DFT results

Q: What does PBEsol give for orthorhombic NbV3Ni8 [Immm]?
A: The conventional cell volume is 278.4 Å³ and the number of atoms in the cell is 24.

Q: What does r2SCAN give for rhombohedral Ca3Y3AgS8 [R-3m]?
A: The conventional cell volume (hexagonal axes, Z = 3) is 1050 Å³.

Q: What does PBEsol give for tetragonal Ni2Al3 [I4/mmm]?
A: The conventional cell volume is 124.8 Å³ and the number of atoms in the cell is 10.

Task: estimate the r2SCAN+U result for monoclinic LaMo2O6 [C2/m].
Answer: conventional cell volume 490.3 Å³ and number of atoms in the cell 36

Q: What does AM05 give for tetragonal Pt2AgGa [P4/mmm]?
A: The conventional cell volume is 60.36 Å³ and the number of atoms in the cell is 4.

Q: What does HSE06+D3 give for rhombohedral MgSbSe3 [R-3]?
A: The conventional cell volume (hexagonal axes, 30 atoms) is 809.4 Å³ and the volume per atom is 26.98 Å³.

Task: estimate the PBE result for LiNbO3-type MgSiO3.
Answer: conventional cell volume (hexagonal axes, 30 atoms) 258.9 Å³

Q: What does r2SCAN give for GaAl3N4 [Cm]?
A: The conventional cell volume (16 atoms) is 170.4 Å³ and the volume per atom is 10.65 Å³.